{"compound": "Pt5Pd5La2", "space_group": "Pmmm, #47", "method": "DFT (r2SCAN)", "DOS at the Fermi level [per eV per atom]": 0.74}
{"compound": "Mg2FeTeO6", "space_group": "P1", "system": "at 600 K", "method": "r2SCAN+U", "a-axis lattice thermal conductivity [W m-1 K-1]": 4.0, "κL,b [W m-1 K-1]": 3.8, "lattice thermal conductivity along the c axis [W m-1 K-1]": 3.8}
{"compound": "SnCr4Se8", "space_group": "F-43m, #216", "method": "DFT (r2SCAN)", "remark": "the magnetic order is undecided", "magnetic moment per atom [μB per atom]": 0.92}
{"compound": "CuSc2", "space_group": "Pnma, #62", "method": "DFT (r2SCAN)", "computed Eg [eV]": 0.00}
{"compound": "CdMgO2", "space_group": "I-42d, #122", "method": "DFT (PBEsol)", "lowest Γ-point phonon frequency excluding acoustic modes (imaginary reported as negative) [cm-1]": 96.32}
{"compound": "TiZnO3", "space_group": "R-3c, #167", "method": "hybrid DFT (HSE06)", "high-frequency dielectric constant ε∞": 5.47, "refraction index": 2.34, "birefringence": 0.009, "below-gap reflectance": 0.161, "electronic contribution to the polarizability [Å³ per formula unit]": 7.31}
{"compound": "Ga3Co2Fe", "space_group": "P4/mmm, #123", "method": "hybrid DFT (HSE06)", "remark": "doubtful: the cell isn't fully relaxed", "volume per atom [Å3/atom]": 12.9}
{"compound": "Ta4Mn3Ba8O24", "space_group": "P-3m1, #164", "method": "r2SCAN+U", "K0 [GPa]": 133}
{"compound": "PtRh6Mo", "space_group": "P4/mmm, #123", "method": "DFT (r2SCAN)", "mean Mo Bader volume [Å³]": 12.2, "mean Rh Bader volume [Å³]": 14.1, "mean Pt Bader volume [Å³]": 16.2}
{"compound": "Ta3B2S", "space_group": "P6_3/mmc, #194", "method": "DFT (r2SCAN)", "volume per atom [Å3/atom]": 13.3}
{"compound": "BaAu2GeTe2S2", "space_group": "C2", "method": "r2SCAN+rVV10", "5p-projected electron count per Ba site in the occupied bands": 6.0, "Ba 5p-band center vs. VBM (occupied states) [eV]": -13.54, "5d-projected electron count per Au site in the occupied bands": 9.7, "Au 5d-band center vs. VBM (occupied states) [eV]": -3.54, "4s-projected electron count per Ge site in the occupied bands": 1.3, "Ge 4s-band center vs. VBM (occupied states) [eV]": -9.98}
{"compound": "Cd2MgGe3P6", "space_group": "I-42d, #122", "method": "hybrid DFT (HSE06)", "volume per atom [Å3/atom]": 22.3}
{"compound": "BaB2SnO6", "space_group": "R-3", "system": "Pb substituting for Sn, 1 in 4", "method": "revTPSS", "remark": "doubtful: it includes the strain energy of another functional's geometry", "substitution energy E_sub [eV]": 2.80}
{"compound": "Cu2GeS3", "space_group": "Imm2, #44", "method": "hybrid DFT (HSE06)", "remark": "doubtful: it includes the strain energy of another functional's geometry", "ΔHf [eV per atom]": -0.41, "expt.": "Cu2GeS3 (Cc): formation enthalpy -213.7 kJ/mol (298 K, EMF)"}
{"compound": "V3CuO8 (001) surface", "space_group": "P-1, #2", "system": "terminated by a half-occupied layer of Cu, with O beneath, from the bulk band edges", "method": "hybrid DFT (HSE06)", "surface EA [eV]": 5.56}
{"compound": "ScCuS2", "space_group": "P3m1, #156", "system": "vanadium-on-Sc substitution", "method": "r2SCAN with HSE06 band edges", "PL band width W(300 K) for electron capture by the 0 state [eV]": 0.25}